DFT results

formula	symmetry	theory	result
TaNb2B4	Immm	DFT-r2SCAN	5d-projected local density of states at the Fermi level per eV per tantalum atom 0.47; 4d-projected local density of states at the Fermi level per eV per niobium atom 0.54; 2p-projected local density of states at the Fermi level per eV per boron atom 0.067
monoclinic NiCuSb4	P2_1/c, #14	DFT-r2SCAN	3d-projected local density of states at the Fermi level per eV per nickel atom 0.40; 3d-projected local density of states at the Fermi level per eV per copper atom 0.15; 5s-projected local density of states at the Fermi level per eV per antimony atom 0.060; 5p-projected local density of states at the Fermi level per eV per antimony atom 0.47
monoclinic Ba8Se3S4	C2/m, #12	r2SCAN+rVV10	5d-projected local density of states at the Fermi level per eV per barium atom 0.52; 4p-projected local density of states at the Fermi level per eV per selenium atom 0.021; 3p-projected local density of states at the Fermi level per eV per sulfur atom 0.023
orthorhombic Ca3Zn9Al2	Immm, #71	DFT-r2SCAN	3d-projected local density of states at the Fermi level per eV per calcium atom 0.56; 3d-projected local density of states at the Fermi level per eV per zinc atom 0.008; 3p-projected local density of states at the Fermi level per eV per aluminum atom 0.36
orthorhombic Ta2WAu	Cmmm, #65	DFT-r2SCAN	5d-projected local density of states at the Fermi level per eV per tantalum atom 0.56; 5d-projected local density of states at the Fermi level per eV per tungsten atom 0.38; 5d-projected local density of states at the Fermi level per eV per gold atom 0.14
monoclinic Ba2Pd6AgGe	C2/m, #12	DFT-r2SCAN	5d-projected local density of states at the Fermi level per eV per barium atom 0.22; 4d-projected local density of states at the Fermi level per eV per palladium atom 0.19; 4d-projected local density of states at the Fermi level per eV per silver atom 0.042; 4s-projected local density of states at the Fermi level per eV per germanium atom 0.041; 4p-projected local density of states at the Fermi level per eV per germanium atom 0.62
CaY2Al	Immm	DFT-r2SCAN	3d-projected local density of states at the Fermi level per eV per calcium atom 0.29; 4d-projected local density of states at the Fermi level per eV per yttrium atom 0.68; 3p-projected local density of states at the Fermi level per eV per aluminum atom 0.30
orthorhombic La4Co3Cu	Pmm2, #25	DFT-r2SCAN	5d-projected local density of states at the Fermi level per eV per lanthanum atom 0.78; 4f-projected local density of states at the Fermi level per eV per lanthanum atom 0.087; 3d-projected local density of states at the Fermi level per eV per cobalt atom 0.74; 3d-projected local density of states at the Fermi level per eV per copper atom 0.15
orthorhombic CaTa4N6	Cmcm, #63	DFT-r2SCAN	3d-projected local density of states at the Fermi level per eV per calcium atom 0.013; 5d-projected local density of states at the Fermi level per eV per tantalum atom 0.31; 2p-projected local density of states at the Fermi level per eV per nitrogen atom 0.068
tetragonal Pt4B	I4_1/amd, #141	DFT-r2SCAN	5d-projected local density of states at the Fermi level per eV per platinum atom 0.48; 2p-projected local density of states at the Fermi level per eV per boron atom 0.097
monoclinic La4Ag2N	C2/m, #12	DFT-r2SCAN	5d-projected local density of states at the Fermi level per eV per lanthanum atom 0.87; 4f-projected local density of states at the Fermi level per eV per lanthanum atom 0.079; 4d-projected local density of states at the Fermi level per eV per silver atom 0.038; 2p-projected local density of states at the Fermi level per eV per nitrogen atom 0.10
orthorhombic NbSn2	Fddd, #70	DFT-r2SCAN	4d-projected local density of states at the Fermi level per eV per niobium atom 0.88; 5s-projected local density of states at the Fermi level per eV per tin atom 0.029; 5p-projected local density of states at the Fermi level per eV per tin atom 0.32
tetragonal Ba2RhPt3Ge4	P-4m2, #115	DFT-r2SCAN	5d-projected local density of states at the Fermi level per eV per barium atom 0.47; 4d-projected local density of states at the Fermi level per eV per rhodium atom 1.09; 5d-projected local density of states at the Fermi level per eV per platinum atom 0.34; 4s-projected local density of states at the Fermi level per eV per germanium atom 0.041; 4p-projected local density of states at the Fermi level per eV per germanium atom 0.50
C40 TiSi2	P6222	DFT-r2SCAN	3d-projected local density of states at the Fermi level per eV per titanium atom 0.78; 3p-projected local density of states at the Fermi level per eV per silicon atom 0.14
monoclinic Na2ScPaSe4	P2/m, #10	DFT-r2SCAN	3d-projected local density of states at the Fermi level per eV per scandium atom 0.89; 6d-projected local density of states at the Fermi level per eV per protactinium atom 0.37; 5f-projected local density of states at the Fermi level per eV per protactinium atom 1.37; 4p-projected local density of states at the Fermi level per eV per selenium atom 0.042
hexagonal W2Co3P	P6_3/mmc, #194	DFT-r2SCAN	5d-projected local density of states at the Fermi level per eV per tungsten atom 0.81; 3d-projected local density of states at the Fermi level per eV per cobalt atom 0.91; 3p-projected local density of states at the Fermi level per eV per phosphorus atom 0.069
AgIrVO6	P-31c	DFT-r2SCAN	4d-projected local density of states at the Fermi level per eV per silver atom 0.33; 5d-projected local density of states at the Fermi level per eV per iridium atom 0.55; 3d-projected local density of states at the Fermi level per eV per vanadium atom 0.17; 2p-projected local density of states at the Fermi level per eV per oxygen atom 0.14
orthorhombic Y3Co	Pnma, #62	DFT-r2SCAN	4d-projected local density of states at the Fermi level per eV per yttrium atom 0.94; 3d-projected local density of states at the Fermi level per eV per cobalt atom 0.54
WMo5	Cmmm	DFT-r2SCAN	5d-projected local density of states at the Fermi level per eV per tungsten atom 0.33; 4d-projected local density of states at the Fermi level per eV per molybdenum atom 0.46
orthorhombic NbMnCoIr	Pmmm, #47	DFT-r2SCAN	4d-projected local density of states at the Fermi level per eV per niobium atom 0.78; 3d-projected local density of states at the Fermi level per eV per manganese atom 0.24; 3d-projected local density of states at the Fermi level per eV per cobalt atom 0.18; 5d-projected local density of states at the Fermi level per eV per iridium atom 0.32
La12In3Ga	P4/mmm	DFT-r2SCAN	5d-projected local density of states at the Fermi level per eV per lanthanum atom 1.29; 4f-projected local density of states at the Fermi level per eV per lanthanum atom 0.14; 5s-projected local density of states at the Fermi level per eV per indium atom 0.009; 5p-projected local density of states at the Fermi level per eV per indium atom 0.64; 4s-projected local density of states at the Fermi level per eV per gallium atom 0.008; 4p-projected local density of states at the Fermi level per eV per gallium atom 0.69
hexagonal LaPdAu	P-62m, #189	DFT-r2SCAN	5d-projected local density of states at the Fermi level per eV per lanthanum atom 0.74; 4f-projected local density of states at the Fermi level per eV per lanthanum atom 0.076; 4d-projected local density of states at the Fermi level per eV per palladium atom 0.10; 5d-projected local density of states at the Fermi level per eV per gold atom 0.056
monoclinic Sr4PtI4	C2/m, #12	r2SCAN+rVV10	4d-projected local density of states at the Fermi level per eV per strontium atom 0.29; 5d-projected local density of states at the Fermi level per eV per platinum atom 0.018; 5p-projected local density of states at the Fermi level per eV per iodine atom 0.030
La2Cu3AgSn4	P-4m2	DFT-r2SCAN	5d-projected local density of states at the Fermi level per eV per lanthanum atom 0.51; 4f-projected local density of states at the Fermi level per eV per lanthanum atom 0.099; 3d-projected local density of states at the Fermi level per eV per copper atom 0.11; 4d-projected local density of states at the Fermi level per eV per silver atom 0.075; 5s-projected local density of states at the Fermi level per eV per tin atom 0.039; 5p-projected local density of states at the Fermi level per eV per tin atom 0.37